{"formula": "FeMg₆O₈", "sg": "Fm-3m", "xc": "r2SCAN+U", "mean on site force constant (Mg) [N/m]": 188, "mean on site force constant (Fe) [N/m]": 545, "mean on site force constant (O) [N/m]": 215}
{"formula": "Zn2SiF8", "sg": "C2/m", "xc": "DFT (r2SCAN)", "mean on site force constant (Zn) [N/m]": 160, "mean on site force constant (Si) [N/m]": 609, "mean on site force constant (F) [N/m]": 170}
{"formula": "CsCl-type MgPd", "sg": "Pm-3m", "xc": "DFT (r2SCAN)", "mean on site force constant (Mg) [N/m]": 95, "mean on site force constant (Pd) [N/m]": 86}
{"formula": "CrMnAgS₄", "sg": "Imma", "xc": "DFT (r2SCAN)", "mean on site force constant (Ag) [N/m]": 76, "mean on site force constant (Mn) [N/m]": 172, "mean on site force constant (Cr) [N/m]": 183, "mean on site force constant (S) [N/m]": 140}
{"formula": "HgCu₂GeTe₂S₂", "sg": "Fmm2", "xc": "DFT (r2SCAN)", "mean on site force constant (Cu) [N/m]": 57, "mean on site force constant (Hg) [N/m]": 60, "mean on site force constant (Ge) [N/m]": 179, "mean on site force constant (Te) [N/m]": 133, "mean on site force constant (S) [N/m]": 112}
{"formula": "SnCa₃H₂", "sg": "Cmcm", "xc": "DFT (r2SCAN)", "mean on site force constant (Ca) [N/m]": 78, "mean on site force constant (Sn) [N/m]": 59, "mean on site force constant (H) [N/m]": 58}
{"formula": "ordered Sc₀.₂₅Ga₀.₇₅N", "sg": "Cm", "xc": "DFT (r2SCAN)", "mean on site force constant (Sc) [N/m]": 325, "mean on site force constant (Ga) [N/m]": 267, "mean on site force constant (N) [N/m]": 272}
{"formula": "Mg3Mn2O8", "sg": "Cmce", "xc": "r2SCAN+U", "mean on site force constant (Mg) [N/m]": 160, "mean on site force constant (Mn) [N/m]": 653, "mean on site force constant (O) [N/m]": 239}
{"formula": "Ba₂PO₃N", "sg": "Pnma", "xc": "DFT (r2SCAN)", "mean on site force constant (Ba) [N/m]": 98, "mean on site force constant (P) [N/m]": 866, "mean on site force constant (O) [N/m]": 259, "mean on site force constant (N) [N/m]": 309}
{"formula": "orthorhombic perovskite ScLaO₃", "xc": "DFT (r2SCAN)", "mean on site force constant (La) [N/m]": 182, "mean on site force constant (Sc) [N/m]": 267, "mean on site force constant (O) [N/m]": 153}
{"formula": "RbErSeO₃Cl₂", "sg": "P2₁/c", "xc": "DFT (r2SCAN)", "mean on site force constant (Rb) [N/m]": 23, "mean on site force constant (Er) [N/m]": 220, "mean on site force constant (Se) [N/m]": 565, "mean on site force constant (Cl) [N/m]": 50, "mean on site force constant (O) [N/m]": 245}
{"formula": "ScAgSi₂O₆", "sg": "C2/c", "xc": "DFT (r2SCAN)", "mean on site force constant (Ag) [N/m]": 61, "mean on site force constant (Sc) [N/m]": 267, "mean on site force constant (Si) [N/m]": 703, "mean on site force constant (O) [N/m]": 315}